| compound | space group | system | method | remark | result |
|---|---|---|---|---|---|
| interface of Zn0.3125Hg0.6875Te with Mg0.375Hg0.625Te, (001) orientation, at the in-plane lattice constant of CdTe | - | - | HSE06 + spin-orbit coupling | - | CBM of Mg0.375Hg0.625Te relative to Zn0.3125Hg0.6875Te 0.307 eV; VBM of Zn0.3125Hg0.6875Te relative to Mg0.375Hg0.625Te 0.284 eV; computed energy gap of Zn0.3125Hg0.6875Te 0.176 eV; computed energy gap of Mg0.375Hg0.625Te 0.767 eV |
| 2H-molybdenum disulfide | P6_3/mmc | defect pair of a Se-for-S substitution and a Cl-for-S substitution | HSE06 | Cl_S–Se_S(0) has its parts in two layers | pair binding energy for Cl_S^{0} + Se_S^{0} ⇌ (Cl_S–Se_S)^{0} (energy released on pairing) -0.01 eV |
| Cs3LiMg2Cl8 | P-3m1 | - | r2SCAN+rVV10 | - | volume per atom 30.0 Å^3/atom |
| CaLaY2Bi4 | P2/m | - | r2SCAN+rVV10 | - | bulk modulus 51 GPa |
| BaSrF4 | P4/mmm | - | r²SCAN | - | energy above hull (E_hull) 17 meV per atom; cohesive energy E_c 5.42 eV/atom; calculated density 4.64 g/cm³ |
| PtAu2 | P-3m1 | - | r²SCAN | - | mean Bader effective charge Q_B of Pt -0.07 e; mean Bader effective charge Q_B of Au 0.03 e |
| Ca2HfTiP4 | P2/m | - | HSE06 | - | computed band gap 0.00 eV |
| Cd5TeS4 | I-4m2 | - | r2SCAN + spin-orbit coupling | The undoped crystal's own electrons and holes change the coefficient by 10 μV/K or more up to 10¹⁸ per cm³ at 900 K, and the second set's often at heavier doping and lower temperature too. Those values hang on the gap, and on giving electrons and holes the same relaxation time. r2SCAN usually makes a gap too narrow. HSE06 gives these bands a gap of 1.21 eV | undoped Seebeck coefficient at 600 K in the density-of-states scattering model -666 μV K⁻¹; undoped Seebeck coefficient at 900 K in the density-of-states scattering model -438 μV K⁻¹ |